Calculated properties

Within r2SCAN, hexagonal Ca$_3$Ir(CN)$_3$ (space group P6$_3$/m) is found to have an atomic volume of 16.1 Å³/atom.
Within r2SCAN, monoclinic Y$_3$NiGe$_3$ (yttrium nickel germanide) (space group C2/m) (remark: metallic, and in good metals electrons carry most of the heat) is found to have a K/G of 1.52, a longitudinal sound velocity of 5.26 km s⁻¹, a transverse sound velocity of 3.11 km s⁻¹, a mean sound velocity v$_m$ of 3.45 km s⁻¹, a Debye characteristic temperature of 374 K and an amorphous limit of the lattice thermal conductivity of 0.85 W/(m·K).
N on O's site next to P on Si's site in HfSiO4 (space group I41/amd) was studied in HSE06 (remark: N_O–P_Si(-4) has rearranged away from the named sites; some electrons of N_O–P_Si(-4) may be the host's own; some electrons of P_Si(-5) may be the host's own; P_Si(-5) may not be converged), where its E$_b$ (E$_F$ at the CBM, positive means attraction) equals -1.27 eV.
Antisite Tb on the Li sublattice (Tb$_\text{Li}$) in rhombohedral LiTbSe$_2$ (lithium terbium selenide) (space group R$\bar{3}$m) (in the growth limit that most favours this defect) was studied in r²SCAN with HSE06 band edges (remark: further charges may be stable), where its midgap formation energy equals -1.73 eV.
tetragonal IrPt$_3$Zn$_4$ intermetallic (space group P4/mmm) was studied in r2SCAN, where its Ir 5d orbital occupancy per atom equals 8.4, its E$_F$-referenced center of mass of the occupied Ir 5d partial DOS equals -2.33 eV, its Pt 5d orbital occupancy per atom equals 9.3, its E$_F$-referenced center of mass of the occupied Pt 5d partial DOS equals -3.29 eV, its Zn 3d orbital occupancy per atom equals 10 and its E$_F$-referenced center of mass of the occupied Zn 3d partial DOS equals -7.24 eV.
Pd5SbSe2 (space group I4/mmm) was studied in r²SCAN+rVV10, where its Pd 4d orbital occupancy per atom equals 9.2, its E$_F$-referenced center of mass of the occupied Pd 4d partial DOS equals -3.29 eV, its Sb 5s orbital occupancy per atom equals 1.6, its E$_F$-referenced center of mass of the occupied Sb 5s partial DOS equals -10.20 eV, its Sb 5p orbital occupancy per atom equals 3.1 and its E$_F$-referenced center of mass of the occupied Sb 5p partial DOS equals -5.11 eV.
Mn5FeCo6 (space group Cmmm) was studied in MACE-MPA-0 (machine-learned potential) (remark: without LO-TO splitting), where its top zone-centre optical mode equals 266 1/cm.
Within r2SCAN, hexagonal TiMnGe (titanium manganese germanide) (space group P$\bar{6}$2m) is found to have an imaginary part of the interband dielectric function at 0.5 eV of 38, an imaginary part of the interband dielectric function at 0.75 eV of 32, an imaginary part of the interband dielectric function at 1 eV of 29, an imaginary part of the interband dielectric function at 1.25 eV of 26, an imaginary part of the interband dielectric function at 1.5 eV of 23 and an imaginary part of the interband dielectric function at 2 eV of 25.
orthorhombic Bi$_3$GeS$_6$ (space group Cmc2$_1$) was studied in r²SCAN+rVV10, where its maximum ρλ over the transport axes equals 55.3 ×10⁻¹⁶ Ω m².
tetragonal Ti$_3$Ni$_{12}$Si (titanium nickel silicide) (space group P4/mmm) was studied in r2SCAN, where its imaginary part of the interband dielectric function at 3 eV equals 20 and its imaginary part of the interband dielectric function at 5 eV equals 7.9.
Heusler ScCu$_2$In (+2% (001) biaxial strain, out-of-plane dimension fixed) was studied in MS-PBEl, where its average DOS within approximately ±0.2 eV of the Fermi level equals 0.372 states/eV per atom, its average v$_F$ equals 6.210 10⁵ m/s, its strain energy equals 5.750 meV per atom and its average in-plane normal stress (+ tensile, − compressive) equals 4.102 GPa.
monoclinic La$_3$Pd$_4$Cu$_2$ intermetallic (space group C2/m) was studied in r2SCAN, where its average imaginary part of the interband relative permittivity (800–2500 nm) equals 27.
LaAsO3 (space group P21/c) (at 300 K) was studied in r2SCAN, where its upper cut-off frequency enclosing 50% of the integrated spectral thermal conductivity κ(ω) for 100 nm grains equals 60 1/cm and its upper cut-off frequency enclosing 90% of the integrated spectral thermal conductivity κ(ω) for 100 nm grains equals 199 1/cm.
Within rVV10, 1T-PtS2 (space group P-3m1) (+3% biaxial strain in the (10-10) plane, other dimensions held) is found to have a wavenumber of the lowest-lying optical phonon at the Brillouin zone centre (negative if imaginary) of 260.3 1/cm.
Within PET-OMat-S (machine-learned potential), monoclinic Sn$_2$Te$_2$SeS (space group Pm) is found to have a shear modulus (VRH average) of 7.44 GPa, a VRH Young's modulus of 19.66 GPa, a Poisson's ratio (Hill) of 0.321, a polycrystalline longitudinal elastic wave velocity v$_l$ of 2.310 km s⁻¹, an aggregate shear-wave velocity V$_S$ of 1.187 km s⁻¹ and a Debye temperature Θ$_D$ from the average sound velocity of 125.2 K.
cubic CoAl$_2$S$_4$ (cobalt aluminum sulfide) (space group Fd$\bar{3}$m) was studied in r2SCAN, where its ΔE$_f$ equals -1.05 eV per atom.
Na2SrUF8 (space group I-4m2) was studied in r²SCAN+U, where its density-of-states mass of conduction electrons equals 29 m₀, its effective density of states for electrons at T = 300 K equals 3.9e+21 cm^-3, its energy offset of the next same-spin conduction band equals 0.00 eV, its ΔE from CBM to opposite-spin CBM equals 1.06 eV, its density-of-states mass m$_d$* for holes equals 26 m₀ and its effective density of states for holes at T = 300 K equals 3.3e+21 cm^-3.
Within r2SCAN, the (110) face of tetragonal TiMo$_5$Si$_2$ (titanium molybdenum silicide) (space group P$\bar{4}$m2) (top layer a half-occupied layer of Si, then 2 Mo) is found to have a mean in-plane tensile surface stress of 2.5 N/m.
a SiO$_2$ (100) (P4$_1$2$_1$2)/sillenite Bi$_{12}$SiO$_{20}$ (110) junction was studied in r²SCAN+rVV10, where its shortest nearest-neighbor distance across the interface equals 1.61 Å and its interface dipole equals 2.54 eV.
Within r2SCAN, the (110) surface of K3OBr (space group Pm-3m) is found to have a specific surface energy of 0.31 J/m2.
hexagonal CsRb$_4$KSb$_2$ (cesium rubidium potassium antimonide) (space group P$\bar{6}$m2) was studied in HSE06, where its theoretical minimum direct band gap equals 0.75 eV, its theoretical band-gap energy (incl. SOC) equals 0.38 eV and its theoretical minimum vertical band gap in the presence of SOC equals 0.66 eV.
tetragonal Ta$_2$Ni$_4$AlGe$_5$ (tantalum nickel aluminum germanide) (space group I4/mmm) was studied in HSE06, where its atomic volume equals 13.7 Å³/atom.
Within r²SCAN shifted to the HSE06 gap, monoclinic PbAuAsO$_4$ (space group P2/c) is found to have a theoretical E$_{onset}$ − E$_g$ of 0.92 eV, a direct absorption onset at α = 10 μm⁻¹ of 3.69 eV, a direct absorption coefficient at 589 nm of 0.00 per μm and a maximum theoretical PV efficiency for a 0.5-micrometer-thick absorber (direct absorption only) of 4.2 %.
monoclinic MnNpSe$_4$ (manganese neptunium selenide) (space group P2/m) was studied in HSE06 (remark: HSE06 closes the semilocal gap, though in our runs on magnetic salts it nearly always widened so narrow a gap, so its electrons may have settled in another state), where its theoretical energy gap equals 0.00 eV.
Within PBEsol, trigonal Ga$_2$AlAsSb$_2$ (space group P3m1) (+1.5% [0001] uniaxial strain) is found to have a wavenumber of the lowest-lying optical phonon at the Brillouin zone centre (negative if imaginary) of 43.70 1/cm.
Within r2SCAN, trigonal CaPd$_3$Cu$_8$ intermetallic (space group P3m1) is found to have an atomic volume of 13.5 Å³/atom.
Within r2SCAN, Rb2SrCaF6 (space group P21/c) is found to have a mean atoms-in-molecules (AIM) charge on Rb of 0.90 e, a mean atoms-in-molecules (AIM) charge on Sr of 1.70 e, a mean atoms-in-molecules (AIM) charge on Ca of 1.67 e and a mean atoms-in-molecules (AIM) charge on F of -0.86 e.
monoclinic BaZr$_2$F$_{10}$ (barium zirconium fluoride) (space group C2/c) was studied in r²SCAN with spin–orbit coupling, where its valence-band spin splitting Δ$_v$ equals 0.00 meV, its linear spin-splitting coefficient for holes equals 0.00 eV Å, its spin-splitting energy ΔE (CB) equals 0.00 meV and its spin-splitting coefficient α for conduction electrons equals 0.00 eV Å.
Within HSE06, a Si dopant on an In site (Si$_\text{In}$) in CuAu-type InGaAs$_2$ (long-range-ordered alloy) is found to have a net spin magnetic moment m$_s$ at defect charge +1 of 0 μ_B.
orthorhombic Cs$_2$CuBr$_4$ (cesium copper bromide) (space group Pnma) was studied in r²SCAN+rVV10, where its d$_{NN}$(Cu–Br) equals 2.36 Å and its d$_{NN}$(Cs–Br) equals 3.58 Å.
orthorhombic SbSBr (space group Pnma) was studied in r²SCAN+rVV10, where its Br 4p-band center vs. VBM (occupied states) equals -1.98 eV.
orthorhombic Sr$_3$Cd$_2$Sn$_2$ intermetallic (space group Immm) was studied in PET-MAD-S 1.6 (machine-learned potential), where its ΔE$_f$ equals -0.61 eV per atom.